First-principles data

LiBeP (P4/nmm), p-type transport | HSE06 + SOC | absolute Seebeck coefficient S(T = 300 K) at doping level N = 1e+18 cm⁻³: 565 uV/K | absolute Seebeck coefficient S(T = 300 K) at doping level N = 1e+19 cm⁻³: 367 uV/K | absolute Seebeck coefficient S(T = 300 K) at doping level N = 1e+20 cm⁻³: 175 uV/K | absolute Seebeck coefficient S(T = 300 K) at doping level N = 1e+21 cm⁻³: 42 uV/K
Ta4AlP (P4/mcc) | r2SCAN meta-GGA | elastic stiffness C11: 334 GPa | elastic stiffness C12: 162 GPa | elastic stiffness C13: 148 GPa | elastic stiffness C33: 306 GPa | elastic stiffness C44: 104 GPa | elastic stiffness C66: 122 GPa
Pd7Ge2Bi (I4/mmm) | r2SCAN meta-GGA | real relative permittivity (n² − k²) at 633 nm: -5.0 | ε″(633 nm): 20
Ti2ReNi2Ga (P-3m1) | RPBE (remark: −1.81 eV on another face) | RPBE-calculated adsorption energy E_ads for CO: -1.48 eV